{"compound": "FeGeSe", "space_group": "P2_1/c", "method": "DFT-r2SCAN", "elastic constant (C44) [GPa]": 137, "elastic constant (C55) [GPa]": 126, "elastic constant (C66) [GPa]": 75.6, "elastic constant (C15) [GPa]": 2.0, "elastic constant (C25) [GPa]": -1.1, "elastic constant (C35) [GPa]": 1.8}